DFT results

With MACE-MPA-0 (machine-learned potential), we obtain for WCu7 (I4/mmm) an elastic constant C44 of 93.42 GPa, a Poisson's ratio (Hill average) of 0.397, a longitudinal speed of sound in a polycrystal of 4.472 km/s, a transverse speed of sound in a polycrystal of 1.851 km/s and an elastic Debye temperature of 268.7 K.
With SevenNet-l3i5 (machine-learned potential), we obtain for trigonal Ru2TaP2 (P-3m1, trigonal) an elastic constant C44 of 73.43 GPa, a Poisson's ratio (Hill average) of 0.400, a longitudinal speed of sound in a polycrystal of 5.415 km/s, a transverse speed of sound in a polycrystal of 2.212 km/s and an elastic Debye temperature of 300.2 K.